Crystal & Symmetry & Case & Method & Remark & Result & experiment \\
\hline
Ag7NiF12 & R-3 & - & r2SCAN+U & - & vibrational entropy at 50 K 120 J/(mol K); vibrational entropy at 100 K 280 J/(mol K); vibrational entropy at 200 K 532 J/(mol K); vibrational entropy at 298 K 708 J/(mol K); vibrational entropy at 600 K 1042 J/(mol K); vibrational entropy at 1000 K 1292 J/(mol K) & - \\
Y4TeSe2S & P2/m & - & r²SCAN & - & energy above the hull (EAH) 60 meV per atom; atomization energy per atom 5.27 eV per atom; Fermi-level density of states 0.34 per eV per atom; band-structure Sommerfeld coefficient γ_band 6.32 mJ/(mol K²); crystallographic density D_x 5.66 g/cm3; heat of formation with spin-orbit effects included -1.924 eV per atom & - \\
Td-WTe2 & - & - & r2SCAN+rVV10 & - & energy above the hull (EAH) 0.0 meV per atom; atomization energy per atom 4.58 eV per atom; Fermi-level density of states 0.13 per eV per atom; band-structure Sommerfeld coefficient γ_band 0.93 mJ/(mol K²); crystallographic density D_x 9.23 g/cm3; heat of formation with spin-orbit effects included -0.097 eV per atom & density = 9.43 g/cm³, formation enthalpy = -38 kJ/mol, or -0.131 eV/atom (single crystal, 298.15 K, fluorine combustion calorimetry) \\
K4Ta2Se9 & P-1 & - & r2SCAN, harmonic, at constant volume & - & lattice specific heat at 298 K in the harmonic approximation (r2SCAN) 360 J/(mol K) & - \\
MnAgAl2 & P4/mmm & - & r²SCAN & - & energy above the hull (EAH) 27 meV per atom; atomization energy per atom 3.50 eV per atom; Fermi-level density of states 0.26 per eV per atom; band-structure Sommerfeld coefficient γ_band 2.40 mJ/(mol K²); crystallographic density D_x 6.01 g/cm3 & - \\
HfIrCoGa & F-43m & - & PBEsol+DMFT & - & electronic specific heat coefficient C_el/T 22.196 mJ/(mol K²) & - \\
amorphous Si36Ge8Se56 & - & - & r2SCAN+rVV10 & a learned potential made the glass & vibrational contribution to the entropy at 300 K 4.02 k_B per atom; ZPE 40.1 meV per atom & - \\
La2Pt6SiB & I4mm & - & r²SCAN & - & energy above the hull (EAH) 20 meV per atom; atomization energy per atom 6.34 eV per atom; Fermi-level density of states 0.45 per eV per atom; band-structure Sommerfeld coefficient γ_band 10.6 mJ/(mol K²); crystallographic density D_x 13.83 g/cm3; heat of formation with spin-orbit effects included -1.020 eV per atom & - \\
melt-quenched amorphous (ZrO2)0.84(TiO2)0.16 & - & - & r2SCAN+rVV10 & a learned potential made the glass & vibrational contribution to the entropy at 300 K 2.21 k_B per atom; ZPE 69.3 meV per atom & - \\
LaCuSe2 & C2/m & - & GGA-PBEsol & - & lowest optical phonon frequency at Γ (imaginary shown as negative) 60.42 1/cm; average linear CTE at 300 K 11.59 10⁻⁶/K; Grüneisen constant γ at 300 K 1.188; constant-pressure heat capacity at 300 K 97.52 J/(mol K); S(298.15 K) 158.60 J/(mol K) & - \\
lacunar spinel GaV4S8 & F-43m & - & r²SCAN & - & energy above the hull (EAH) 0.0 meV per atom; atomization energy per atom 4.61 eV per atom; Fermi-level density of states 0.21 per eV per atom; band-structure Sommerfeld coefficient γ_band 6.5 mJ/(mol K²); crystallographic density D_x 3.85 g/cm3 & - \\
Cu6CdO8 & Fm-3m & double counting: following, bands: pbesol, kelvin: 600 & PBEsol+DMFT at 600 K & - & magnetic-ion contribution to the states at the poorer edge of the DMFT gap (0 if there is no gap or a wide band sets it) 0.00 %; electronic heat capacity coefficient by DMFT 42.8 mJ/(mol K²) & - \\
Mg3In2Al & Cmmm & - & r²SCAN & - & energy above the hull (EAH) 36 meV per atom; atomization energy per atom 2.33 eV per atom; Fermi-level density of states 0.36 per eV per atom; band-structure Sommerfeld coefficient γ_band 5.10 mJ/(mol K²); crystallographic density D_x 4.27 g/cm3 & - \\
HfV2N & P4/nmm & on the lattice of HfTa2N & PBEsol+DMFT & - & electronic specific heat coefficient C_el/T 31.632 mJ/(mol K²) & - \\
Sr3CaNi & P21/m & - & r²SCAN & - & energy above the hull (EAH) 89 meV per atom; atomization energy per atom 2.38 eV per atom; Fermi-level density of states 0.71 per eV per atom; band-structure Sommerfeld coefficient γ_band 8.40 mJ/(mol K²); crystallographic density D_x 2.76 g/cm3 & - \\
CoZn3 & I4/mmm & - & PBEsol+DMFT & - & electronic specific heat coefficient C_el/T 8.308 mJ/(mol K²) & - \\
AuNb2Te4 & P3m1 & - & r2SCAN+rVV10 & - & energy above the hull (EAH) 105 meV per atom; atomization energy per atom 4.27 eV per atom; Fermi-level density of states 0.51 per eV per atom; band-structure Sommerfeld coefficient γ_band 8.47 mJ/(mol K²); crystallographic density D_x 8.18 g/cm3; heat of formation with spin-orbit effects included -0.351 eV per atom & - \\
Sr2YS3 & Fddd & - & r2SCAN+rVV10 & - & energy above the hull (EAH) 35 meV per atom; atomization energy per atom 5.30 eV per atom; Fermi-level density of states 0.29 per eV per atom; band-structure Sommerfeld coefficient γ_band 4.08 mJ/(mol K²); crystallographic density D_x 4.06 g/cm3 & - \\
SrPtBi & Pnma & - & r2SCAN+rVV10 & - & energy above the hull (EAH) 0.0 meV per atom; atomization energy per atom 4.41 eV per atom; Fermi-level density of states 0.48 per eV per atom; band-structure Sommerfeld coefficient γ_band 3.42 mJ/(mol K²); crystallographic density D_x 10.63 g/cm3; heat of formation with spin-orbit effects included -0.810 eV per atom & - \\
Sr3In4Pb & Cmcm & - & r²SCAN & - & energy above the hull (EAH) 14 meV per atom; atomization energy per atom 2.86 eV per atom; Fermi-level density of states 0.19 per eV per atom; band-structure Sommerfeld coefficient γ_band 3.52 mJ/(mol K²); crystallographic density D_x 6.10 g/cm3; heat of formation with spin-orbit effects included -0.643 eV per atom & - \\
Hg3ZrSe2Cl6 & P21/c & - & r2SCAN+rVV10 & - & C_V at 50 K 132 J/(mol K); C_V at 100 K 214 J/(mol K); C_V at 200 K 270 J/(mol K); C_V at 298 K 284 J/(mol K); C_V at 600 K 295 J/(mol K); C_V at 1000 K 298 J/(mol K) & - \\
SrBr2 & P4/n & - & r2SCAN+rVV10 & - & vibrational entropy at 50 K 24.9 J/(mol K); vibrational entropy at 100 K 61.5 J/(mol K); vibrational entropy at 200 K 108.6 J/(mol K); vibrational entropy at 298 K 137.4 J/(mol K); vibrational entropy at 600 K 189.3 J/(mol K); vibrational entropy at 1000 K 227.4 J/(mol K) & standard entropy = 141.4 J/(mol K) (298.15 K) \\
Ni5Cu & P-6m2 & -1.5% biaxial strain in the (0001) plane & PBEsol+DMFT & - & electronic specific heat coefficient C_el/T 126.06 mJ/(mol K²) & - \\
melt-quenched amorphous (In2O3)0.57(Ga2O3)0.33(Al2O3)0.1 & - & - & r2SCAN+rVV10 & a learned potential made the glass & vibrational contribution to the entropy at 300 K 2.48 k_B per atom; ZPE 66.6 meV per atom & - \\